Within SCAN+rVV10, Ga2O3 (P6_3/mmc) is found to have a theoretical E_gap of 2.74 eV. When Ga2O3 (C2/m) is measured, the band gap is 4.8 eV (approximate). GaInTe2 (R3m) was studied in DFT (r2SCAN), where its B_0 equals 16 GPa. As2Ba3N8O6P4 (P-1) (-2.4% uniaxial strain along [001]) was studied in DFT (r2SCAN), where its ε_s equals 11.1. Within r²SCAN+rVV10 with HSE06 band edges, F-43m ZnTe(100)/Fm-3m CaS(100) is found to have a valence band step from CaS to ZnTe of 1.56 eV and a conduction band step from CaS to ZnTe of 0.202 eV.